r2SCAN+rVV10 run on BaAlON (Pbca) finished: magnetic moment = 0.00 μB per formula unit